Simulation summary

* monoclinic (O₂)SnF₅ (C2): r²SCAN+rVV10 average phonon frequency of the Sn atoms 206 cm^-1, average phonon frequency of the O atoms 447 cm^-1, average phonon frequency of the F atoms 283 cm^-1
* MoSbOF9 (P21/c): r²SCAN+rVV10 average phonon frequency of the Mo atoms 281 cm^-1, average phonon frequency of the Sb atoms 243 cm^-1, average phonon frequency of the O atoms 471 cm^-1, average phonon frequency of the F atoms 325 cm^-1
* cubic Hf₃SiO₈ (P4̄3m): r²SCAN average phonon frequency of the Hf atoms 164 cm^-1, average phonon frequency of the Si atoms 533 cm^-1, average phonon frequency of the O atoms 502 cm^-1
* monoclinic Cu₂WO₅ (C2/m): r²SCAN average phonon frequency of the Cu atoms 190 cm^-1, average phonon frequency of the W atoms 193 cm^-1, average phonon frequency of the O atoms 448 cm^-1
* tetragonal NiPd₃S₄ (P4₂/m): r²SCAN average phonon frequency of the Ni atoms 221 cm^-1, average phonon frequency of the Pd atoms 151 cm^-1, average phonon frequency of the S atoms 319 cm^-1